ZrTaI<sub>6</sub> (space group No. 162) / rev-vdW-DF2 (remark: doubtful: a missing or small moment may come from starting with too little spin, or none) / D(E) averaged from about 0.2 eV below to about 0.2 eV above E<sub>F</sub>: 0.775 states/eV per atom
CoCuAl<sub>2</sub> (space group No. 139) / TM / D(E) averaged from about 0.2 eV below to about 0.2 eV above E<sub>F</sub>: 0.485 states/eV per atom
Zr<sub>2</sub>Pd<sub>2</sub>Ag<sub>2</sub>InAl (space group No. 115) / DFT-PBEsol / D(E) averaged from about 0.2 eV below to about 0.2 eV above E<sub>F</sub>: 0.415 states/eV per atom / G<sub>VRH</sub>: 31.23 GPa / VRH Young's modulus: 87.31 GPa / single-crystal elastic constant C11: 209.1 GPa / single-crystal elastic constant C12: 80.98 GPa / single-crystal elastic constant C13: 137.2 GPa
V<sub>2</sub>NbCu<sub>3</sub> (space group No. 123) / DFT-HSE06 / D(E) averaged from about 0.2 eV below to about 0.2 eV above E<sub>F</sub>: 0.709 states/eV per atom / G<sub>VRH</sub>: 56.67 GPa / VRH Young's modulus: 152.9 GPa / single-crystal elastic constant C11: 284.6 GPa / single-crystal elastic constant C12: 98.38 GPa / single-crystal elastic constant C13: 129.3 GPa
SrMg<sub>6</sub>Al<sub>2</sub> (space group No. 123) / vdW-DF-cx (remark: doubtful) / D(E) averaged from about 0.2 eV below to about 0.2 eV above E<sub>F</sub>: 0.388 states/eV per atom
Rh<sub>3</sub>Cu (space group No. 187), (11-20) surface plane, 4.0 Å thick / DFT-PBEsol / D(E) averaged from about 0.2 eV below to about 0.2 eV above E<sub>F</sub>: 1.625 states/eV per atom
Y<sub>2</sub>IrSi (space group No. 38) / WC / D(E) averaged from about 0.2 eV below to about 0.2 eV above E<sub>F</sub>: 0.680 states/eV per atom / Fermi velocity averaged over the Fermi surface: 3.136 10⁵ m/s
MgIr<sub>4</sub>Zn<sub>2</sub>Ga (space group No. 123) / DFT (LDA) / D(E) averaged from about 0.2 eV below to about 0.2 eV above E<sub>F</sub>: 0.605 states/eV per atom
AgCuZn<sub>2</sub> (space group No. 119), (100) surface plane, 5.6 Å thick / r²SCAN+SOC / D(E) averaged from about 0.2 eV below to about 0.2 eV above E<sub>F</sub>: 0.287 states/eV per atom
YScAs<sub>2</sub> (space group No. 166), at the lattice parameters of YScSb<sub>2</sub> / DFT-PBEsol / D(E) averaged from about 0.2 eV below to about 0.2 eV above E<sub>F</sub>: 0.127 states/eV per atom
ScZr<sub>3</sub> (space group No. 123) / HSE12 / D(E) averaged from about 0.2 eV below to about 0.2 eV above E<sub>F</sub>: 0.882 states/eV per atom / Fermi velocity averaged over the Fermi surface: 3.211 10⁵ m/s
TaTi<sub>3</sub>Mo<sub>4</sub> (space group No. 25) / DFT-PBEsol / D(E) averaged from about 0.2 eV below to about 0.2 eV above E<sub>F</sub>: 1.123 states/eV per atom
V<sub>2</sub>WGe<sub>2</sub> (space group No. 127) / DFT-PBEsol / D(E) averaged from about 0.2 eV below to about 0.2 eV above E<sub>F</sub>: 0.888 states/eV per atom / G<sub>VRH</sub>: 86.10 GPa / VRH Young's modulus: 226.5 GPa / single-crystal elastic constant C11: 305.8 GPa / single-crystal elastic constant C12: 204.8 GPa / single-crystal elastic constant C13: 148.9 GPa
RbCuGaF<sub>6</sub> (space group No. 149) / DFT-r2SCAN (remark: doubtful: the average over energy may be far from the value at the Fermi level itself, and can even change the other way) / D(E) averaged from about 0.2 eV below to about 0.2 eV above E<sub>F</sub>: 0.592 states/eV per atom
Ti<sub>2</sub>SbTe<sub>2</sub> (space group No. 166), nanosheet, 3L / HSE06+D3(BJ) / D(E) averaged from about 0.2 eV below to about 0.2 eV above E<sub>F</sub>: 0.429 states/eV per atom
Fe<sub>2</sub>RhCo<sub>2</sub>NiGa<sub>2</sub> (space group No. 115) / AM05+SOC / D(E) averaged from about 0.2 eV below to about 0.2 eV above E<sub>F</sub>: 0.846 states/eV per atom / maximum local spin moment: 2.834 μB / maximum on-site orbital magnetic moment (absolute value): 0.064 μB
Cu<sub>3</sub>Al (space group No. 194), -0.75% isotropic strain within the (10-10) plane / DFT-PBEsol / D(E) averaged from about 0.2 eV below to about 0.2 eV above E<sub>F</sub>: 0.312 states/eV per atom / E(ε) − E(0): 0.969 meV atom⁻¹ / mean in-plane stress σ<sub>∥</sub> (positive = tensile): -1.708 GPa
VMnIn2 (space group F-43m) / rSCAN / D(E) averaged from about 0.2 eV below to about 0.2 eV above E<sub>F</sub>: 0.978 states/eV per atom / Fermi velocity averaged over the Fermi surface: 3.292 10⁵ m/s / spin polarization P close to the Fermi level: 13.51 % / maximum local spin moment: 4.037 μB
Fe4Cu3Pt2 (space group Imm2), on the lattice of Fe4Pd3Pt2 / DFT-PBEsol / D(E) averaged from about 0.2 eV below to about 0.2 eV above E<sub>F</sub>: 0.895 states/eV per atom / spin polarization P close to the Fermi level: -61.61 % / maximum local spin moment: 2.890 μB
Au<sub>2</sub>Zn<sub>3</sub> (space group No. 43), (100) surface plane, 4.6 Å thick / DFT-HSE06 / D(E) averaged from about 0.2 eV below to about 0.2 eV above E<sub>F</sub>: 0.332 states/eV per atom
A15 Nb<sub>3</sub>Au, +0.5% isotropic strain within the (110) plane / DFT-HSE06 / D(E) averaged from about 0.2 eV below to about 0.2 eV above E<sub>F</sub>: 1.264 states/eV per atom / E(ε) − E(0): 0.534 meV atom⁻¹ / mean in-plane stress σ<sub>∥</sub> (positive = tensile): 1.179 GPa
LaAg<sub>2</sub>Sn<sub>2</sub> (space group No. 139) / DFT-r2SCAN / D(E) averaged from about 0.2 eV below to about 0.2 eV above E<sub>F</sub>: 0.251 states/eV per atom
SrPbBi<sub>2</sub> (space group No. 123) / DFT-PBEsol / D(E) averaged from about 0.2 eV below to about 0.2 eV above E<sub>F</sub>: 0.594 states/eV per atom / Fermi velocity averaged over the Fermi surface: 6.890 10⁵ m/s
C15 NbCo2 (space group Fd-3m), -1.2% uniaxial strain along [111] / DFT-r2SCAN / D(E) averaged from about 0.2 eV below to about 0.2 eV above E<sub>F</sub>: 1.458 states/eV per atom / E(ε) − E(0): 2.161 meV atom⁻¹ / stress along the uniaxial loading direction (positive for tension): -4.525 GPa
Mg2B (space group C2/m), (100) surface, 10.8 Å film / HSE12s / D(E) averaged from about 0.2 eV below to about 0.2 eV above E<sub>F</sub>: 0.252 states/eV per atom
ZnNi<sub>5</sub> (space group No. 155) / MS-B86bl / D(E) averaged from about 0.2 eV below to about 0.2 eV above E<sub>F</sub>: 1.151 states/eV per atom / spin polarization P close to the Fermi level: -65.13 % / maximum local spin moment: 0.570 μB
LaPd<sub>2</sub>Al (space group No. 59), at the lattice parameters of SrPd<sub>2</sub>Al / N12 (remark: doubtful) / D(E) averaged from about 0.2 eV below to about 0.2 eV above E<sub>F</sub>: 0.730 states/eV per atom
HfMo<sub>3</sub>N<sub>4</sub> (space group No. 12), under uniaxial strain of -3% in the [001] direction / DFT-PBEsol / D(E) averaged from about 0.2 eV below to about 0.2 eV above E<sub>F</sub>: 0.357 states/eV per atom / E(ε) − E(0): 13.16 meV atom⁻¹ / stress along the uniaxial loading direction (positive for tension): -14.09 GPa
ZrPtSe<sub>2</sub>Te<sub>2</sub> (space group No. 156), under uniaxial strain of -0.75% in the [11-20] direction / optB88-vdW / D(E) averaged from about 0.2 eV below to about 0.2 eV above E<sub>F</sub>: 0.231 states/eV per atom
BaPdAsO<sub>6</sub> (space group No. 149) / DFT-PBEsol / D(E) averaged from about 0.2 eV below to about 0.2 eV above E<sub>F</sub>: 0.634 states/eV per atom / G<sub>VRH</sub>: 40.99 GPa / VRH Young's modulus: 108.7 GPa / single-crystal elastic constant C11: 201.8 GPa / single-crystal elastic constant C12: 101.9 GPa / single-crystal elastic constant C13: 60.11 GPa
La3C2 (space group P-3m1) / DFT-PBEsol / D(E) averaged from about 0.2 eV below to about 0.2 eV above E<sub>F</sub>: 0.500 states/eV per atom / G<sub>VRH</sub>: 15.60 GPa / VRH Young's modulus: 41.21 GPa / single-crystal elastic constant C11: 103.1 GPa / single-crystal elastic constant C12: 36.42 GPa / single-crystal elastic constant C13: 11.60 GPa
Mn<sub>2</sub>Sn (space group No. 139) / HISS / D(E) averaged from about 0.2 eV below to about 0.2 eV above E<sub>F</sub>: 0.515 states/eV per atom / spin polarization P close to the Fermi level: -52.85 % / maximum local spin moment: 4.263 μB